Simulation summary

| Crystal | Symmetry | Method | Result |
|---|---|---|---|
| Ba4Sn | I4/m | r2SCAN meta-GGA | unit-cell volume (Z = 2) 548.3 Å³; volume per atom 54.83 Å³ |
| LaHfCoAu | Amm2 | PW91 | unit-cell volume (Z = 2) 169.9 Å³ |